* tetragonal BaTiP₂ [P4/nmm]: PET-OMat-S (machine-learned potential) unit cell volume 206.6 Å³, number of atoms in the cell 8
* orthorhombic LaPt₂Zn₂ [Fmmm]: PBEsol unit cell volume 378.7 Å³, number of formula units Z 4
* monoclinic SrFeF₅ [C2/c]: r2SCAN+U unit cell volume (28 atoms) 449.7 Å³, volume per atom 16.06 Å³
* monoclinic Mg₂CoH₆ [Cm]: r2SCAN unit cell volume (36 atoms) 315.0 Å³
* Sr5La7Cu12O36 [P-42m]: r2SCAN unit cell volume 676.2 Å³, number of atoms in the cell 60
* orthorhombic Cu₂SiTe₃ [Pnma]: r2SCAN+rVV10 unit cell volume 613.0 Å³, number of formula units Z 4, volume per atom 25.54 Å³
* monoclinic C₁₆H₁₈N₄S₂ [P2₁/c]: r2SCAN+rVV10 unit cell volume (Z = 2) 786.4 Å³
* triclinic CdReCO₆ [P1̄]: r2SCAN unit cell volume (18 atoms) 289.3 Å³
* cubic MgPtBi [F4̄3m]: r2SCANh unit cell volume (Z = 4) 268.0 Å³, volume per atom 22.33 Å³
* Ca3P2O8 [R-3m]: PBE unit cell volume (hexagonal axes, 39 atoms) 459.0 Å³, volume per atom 11.77 Å³
* trigonal NaRhTeO₆ [P3̄1c]: r2SCAN unit cell volume 234.7 Å³, number of atoms in the cell 18, volume per atom 13.04 Å³
* TaNbNi2Si2 [Pmn21]: HSE06 unit cell volume 159.1 Å³, number of formula units Z 2
* monoclinic VSnPtSe₆ [Cm]: rVV10 unit cell volume (Z = 2) 421.7 Å³
* cubic WIrGe [F4̄3m]: PET-MAD-S 1.6 (machine-learned potential) unit cell volume (12 atoms) 207.7 Å³
* rhombohedral Cu₃AgAl₃ [R3]: PBEsol unit cell volume (hexagonal axes, Z = 3) 286.0 Å³, volume per atom 13.62 Å³
* trigonal Co₄S₃OCl₄ [P3m1]: BEEF-vdW unit cell volume (12 atoms) 217.4 Å³
* tetragonal BeSn₂N₂ [P4̄m2]: r2SCAN+rVV10 unit cell volume (5 atoms) 72.45 Å³
* monoclinic CaIrO₄ [P2₁]: r2SCAN unit cell volume 146.8 Å³, number of formula units Z 2
* monoclinic W₅Al [C2/m]: OFR2 unit cell volume (12 atoms) 186.8 Å³
* rhombohedral CdHgSe₂ [R3m]: Stillinger-Weber (force field) unit cell volume (hexagonal axes) 670.1 Å³, number of formula units Z 6
* orthorhombic Zn₃In₂N₄ [C222₁]: r2SCAN unit cell volume 484.9 Å³, number of formula units Z 4
* monoclinic NH₄HS₂O₇ [P2₁/c]: r2SCAN+rVV10 unit cell volume 617.4 Å³, number of atoms in the cell 60
* ScBiO2 [R-3m]: r2SCAN unit cell volume (hexagonal axes) 192.6 Å³, number of formula units Z 3
* KLuW2O8 [C2/c]: r2SCAN unit cell volume 618.2 Å³, number of atoms in the cell 48, volume per atom 12.88 Å³
* trigonal ordered In₀.₅Ga₀.₅As [P3m1]: PBE unit cell volume 106.8 Å³, number of atoms in the cell 4
* monoclinic Y₈NiSn₂ [C2/m]: r2SCAN unit cell volume (Z = 2) 619.3 Å³
* hexagonal TiNbAlC [P6̄m2]: PBEsol unit cell volume 111.3 Å³, number of atoms in the cell 8
* monoclinic Cu₂AsF [P2₁]: r2SCAN+rVV10 unit cell volume (24 atoms) 391.2 Å³
* hexagonal ordered Hg₀.₅Zn₀.₅S [P6̄m2]: PBEsol unit cell volume (4 atoms) 89.66 Å³, volume per atom 22.42 Å³
* ZrWN2 [P-6m2]: PBE unit cell volume 51.90 Å³, number of atoms in the cell 4
* Cd6TeS4Se [Cm]: PBEsol unit cell volume 639.3 Å³, number of atoms in the cell 24, volume per atom 26.64 Å³
* tetragonal PbZn₄Se₅ [I4/mmm]: SCAN unit cell volume 421.4 Å³, number of formula units Z 2